Computed values

According to r²SCAN, monoclinic EuScGe₂O₇ (space group C2, #5) has a formation energy of -2.63 eV atom⁻¹.
According to r²SCAN, trigonal Ge₃C (space group P3m1, #156) has a formation energy of 1.01 eV atom⁻¹.